First-principles data

Within r2SCAN, harmonic, at constant volume, trigonal Au [P-3c1, #165] is found to have a r2SCAN harmonic phonon heat capacity at 298 K of 24.6 J/(mol K). In experiments on Au (fcc, Fm-3m), the heat capacity is 25.6 J/(mol K) (293 K). Within r2SCAN, harmonic, at constant volume, NbAu [Pmmn] is found to have a r2SCAN harmonic phonon heat capacity at 298 K of 48.0 J/(mol K). Within r2SCAN, harmonic, at constant volume, cubic Zr2La2O7 [Fd-3m, #227] is found to have a r2SCAN harmonic phonon heat capacity at 298 K of 222 J/(mol K). Within r2SCAN, harmonic, at constant volume, hexagonal La2Pb6Ca7Ge6Si3O34 [P-6, #174] is found to have a r2SCAN harmonic phonon heat capacity at 298 K of 1108 J/(mol K). Within r2SCAN, harmonic, at constant volume, hexagonal Co3MgB2 [P6/mmm, #191] is found to have a r2SCAN harmonic phonon heat capacity at 298 K of 117.0 J/(mol K). La2Ir3Ge5 [Ibam] was studied in r2SCAN, harmonic, at constant volume, where its r2SCAN harmonic phonon heat capacity at 298 K equals 238 J/(mol K). Within r2SCAN, harmonic, at constant volume, Ti9PbSi2C6 [P-3m1] is found to have a r2SCAN harmonic phonon heat capacity at 298 K of 338 J/(mol K). trigonal InSiO3 [P-31m, #162] was studied in r2SCAN, harmonic, at constant volume, where its r2SCAN harmonic phonon heat capacity at 298 K equals 82.5 J/(mol K). monoclinic Ti2HfO [C2/c, #15] was studied in r2SCAN, harmonic, at constant volume, where its r2SCAN harmonic phonon heat capacity at 298 K equals 86.4 J/(mol K). Within r2SCAN, harmonic, at constant volume, rhombohedral Sc15Zn8BiO32 [R-3m, #166] is found to have a r2SCAN harmonic phonon heat capacity at 298 K of 1092 J/(mol K). Within r2SCAN, harmonic, at constant volume, hexagonal ZnNiLa [P-62m, #189] is found to have a r2SCAN harmonic phonon heat capacity at 298 K of 73.2 J/(mol K). Within r2SCAN, harmonic, at constant volume, rhombohedral Al18Fe8Si5 [R-3, #148] is found to have a r2SCAN harmonic phonon heat capacity at 298 K of 657 J/(mol K). tetragonal Al3AgAs2Te2 [P-4m2, #115] was studied in r2SCAN, harmonic, at constant volume, where its r2SCAN harmonic phonon heat capacity at 298 K equals 182.4 J/(mol K). Within r2SCAN, harmonic, at constant volume, tetragonal ordered GeTe0.4S1.6 [I-4, #82] is found to have a r2SCAN harmonic phonon heat capacity at 298 K of 67.2 J/(mol K). Within r2SCAN, harmonic, at constant volume, V3Ru5CuGe [R3m] (element: Ge) is found to have a r2SCAN harmonic phonon heat capacity at 298 K of 230 J/(mol K). Within r2SCAN, harmonic, at constant volume, Ba24HgHf5O36 [P-1] is found to have a r2SCAN harmonic phonon heat capacity at 298 K of 1452 J/(mol K). orthorhombic CuNa3O2 [Ibam, #72] was studied in r2SCAN, harmonic, at constant volume, where its r2SCAN harmonic phonon heat capacity at 298 K equals 129.6 J/(mol K). tetragonal Bi2RhCa [P4/nmm, #129] was studied in r2SCAN+rVV10, harmonic, at constant volume, where its r2SCAN harmonic phonon heat capacity at 298 K equals 97.2 J/(mol K). Within r2SCAN+rVV10, harmonic, at constant volume, cubic InNbRu2 [Fm-3m, #225] is found to have a r2SCAN harmonic phonon heat capacity at 298 K of 93.6 J/(mol K). Within r2SCAN, harmonic, at constant volume, monoclinic Na6Ho8O18 [P21/c, #14] is found to have a r2SCAN harmonic phonon heat capacity at 298 K of 659 J/(mol K). Within r2SCAN+rVV10, harmonic, at constant volume, orthorhombic Sc3SbTe2 [Immm, #71] is found to have a r2SCAN harmonic phonon heat capacity at 298 K of 143.4 J/(mol K). Within r2SCAN, harmonic, at constant volume, tetragonal AlInSrTe4 [P4/nbm, #125] is found to have a r2SCAN harmonic phonon heat capacity at 298 K of 168.0 J/(mol K). monoclinic BiCa2F [P21/c, #14] was studied in r2SCAN, harmonic, at constant volume, where its r2SCAN harmonic phonon heat capacity at 298 K equals 93.2 J/(mol K). Within r2SCAN, harmonic, at constant volume, CsSnBi [Pnma] is found to have a r2SCAN harmonic phonon heat capacity at 298 K of 73.8 J/(mol K). Within r2SCAN, harmonic, at constant volume, trigonal Ga3Ru2Mn [P-3m1, #164] is found to have a r2SCAN harmonic phonon heat capacity at 298 K of 140.4 J/(mol K). trigonal BaGe4O9 [P321, #150] was studied in r2SCAN, harmonic, at constant volume, where its r2SCAN harmonic phonon heat capacity at 298 K equals 249 J/(mol K). orthorhombic Ti4BaO9 [Pmmn, #59] was studied in r2SCAN, harmonic, at constant volume, where its r2SCAN harmonic phonon heat capacity at 298 K equals 263 J/(mol K). InSbSeS2 [R3m] was studied in r2SCAN+rVV10, harmonic, at constant volume, where its r2SCAN harmonic phonon heat capacity at 298 K equals 118.0 J/(mol K). monoclinic LiSi3As3 [C2/m, #12] (element: Li) was studied in r2SCAN+rVV10, harmonic, at constant volume, where its r2SCAN harmonic phonon heat capacity at 298 K equals 150.5 J/(mol K). Within r2SCAN, harmonic, at constant volume, cubic Ru2NbTi [Pm-3m, #221] is found to have a r2SCAN harmonic phonon heat capacity at 298 K of 93.6 J/(mol K). CsAg2VSe3S [C2] was studied in r2SCAN+rVV10, harmonic, at constant volume, where its r2SCAN harmonic phonon heat capacity at 298 K equals 188.0 J/(mol K). monoclinic SnPtSc2 [P21/m, #11] was studied in r2SCAN+rVV10, harmonic, at constant volume, where its r2SCAN harmonic phonon heat capacity at 298 K equals 94.8 J/(mol K).